Simulation summary

r²SCAN predicts that LiNaSi₃O₇ (space group #9) has a computed band gap of 5.73 eV.
r2SCAN+rVV10 predicts that ReLiO₄ (space group #148) has a computed band gap of 4.91 eV.
HSE predicts that SnHgCs₂O₄ (space group #82) has a computed band gap of 2.49 eV.
GW (G₀W₀@PBE) predicts that fluorite CaF₂ has a computed band gap of 10.60 eV. In experiments on CaF2 (Fm-3m), the band gap is 12.11 eV (fluorite, 298 K).
DFT-LDA predicts that Al₆TaTi (space group #123) (+1% biaxial strain in the (001) plane) has a computed band gap of 0.00 eV.
DFT-LDA predicts that zinc blende BP has a computed band gap of 1.17 eV. In experiments on BP (F-43m), the band gap is 2.1 eV (zincblende, 300 K).
PW91 predicts that Zr₄CN₃ (space group #123) has a computed band gap of 0.00 eV.
GGA-PBEsol predicts that SnPbO₂Se (space group #107) has a computed band gap of 0.00 eV.
HSE predicts that RbH2I2 (space group P-4m2) has a computed band gap of 2.26 eV.
HSE gives matlockite-type CaIF (space group P4/nmm) a computed band gap of 5.26 eV.
r2SCAN+rVV10 predicts that AuKPo (space group #109) has a computed band gap of 0.00 eV.
HSE06+D3 predicts that PdIBr (space group #14) has a computed band gap of 1.91 eV.